Formula & Symmetry & Case & Functional & Remark & Result \\
\hline
Sc2Cu2In & #136 & - & DFT (r2SCAN) & - & In 5p orbital occupancy per atom 2.8; centroid of the occupied In 5p PDOS (EF = 0) -2.43 eV \\
CoHPO3·H2O & #29 & - & r²SCAN+U+rVV10 & - & density 2.96 g/cm^3; ΔE vs. competing phases 11 meV/atom \\
terbium metaborate & #60 & at T = 300 K & DFT (r2SCAN) & - & κph ∥ a 3.5 W/mK; phonon thermal conductivity along b 4.7 W/mK; lattice part of the thermal conductivity along c 8.8 W/mK \\
Ti4Co2Ga5 & #10 & - & DFT (r2SCAN) & - & mean Ti Bader volume 10.5 Å3; mean Co Bader volume 15.0 Å3; mean Ga Bader volume 18.3 Å3 \\
Fe2IrPt & #139 & - & DFT (r2SCAN) & - & cell volume per atom 14 Å³ per atom \\
Ni3Cu & #123 & - & DFT (r2SCAN) & - & modulus of rigidity (G) 91.4 GPa; Young's modulus 239 GPa; lateral contraction ratio ν 0.31; density 9.28 g/cm^3; bulk modulus of elasticity 205 GPa; universal elastic anisotropy index 1.0 \\
Cd2Si2SbAs3 & #5 & - & DFT (r2SCAN) & - & E_f -0.1 eV atom⁻¹ \\
palladium dioxide & #164 & - & rev-vdW-DF2 & - & reciprocal of the direction-averaged inverse hole effective mass 3.259 m_e; Voigt–Reuss–Hill shear modulus 46.37 GPa; VRH-averaged elastic modulus E 115.0 GPa; C11 308.1 GPa; C12 82.94 GPa \\
a-Sn10Te90 & - & - & r²SCAN+rVV10 & a learned potential made the glass & harmonic heat capacity at 500 K 0.196 J/(g K); harmonic heat capacity at 600 K 0.196 J/(g K) \\
Te2S4 & #12 & light: 520, lifetime: 1, gap: HSE06, bands: semilocal, shift: -0.15 & AMSET (on r²SCAN's bands) & with an input set by hand & μe in the photovoltaic cell 32.9 cm² V⁻¹ s⁻¹; hole mobility (μh) of the cell's absorber 28.6 cm² V⁻¹ s⁻¹ \\
Zr3Pt2Se10 & #12 & - & r²SCAN+D3(BJ) & - & E_f -1.1 eV atom⁻¹ \\
RbAg2Cl3 & #71 & - & r²SCAN+rVV10 & - & theoretical minimum vertical gap between the valence and conduction bands 2.67 eV \\
Mg5PdIn2Ga2 & #127 & - & DFT (r2SCAN) & - & dip position in the reflection spectrum 420 nm; dip reflectivity R_dip 71 % \\
LaPt2CuZn & #119 & - & DFT (r2SCAN) & - & distance between the nearest platinum and copper atoms 2.56 Å; distance between the nearest platinum and zinc atoms 2.56 Å; distance between the nearest lanthanum and platinum atoms 3.15 Å \\
Sc4MgAg3 & Pmmm & (010) surface & DFT (r2SCAN) & - & surface energy 1.2 J m-2 \\
BaMgTe2O7 & #40 & - & DFT (r2SCAN) & - & electron polaron coupling constant α 3.80; polaron binding energy for electrons 204 meV; αh 5.52; mean longitudinal optical phonon energy 51 meV \\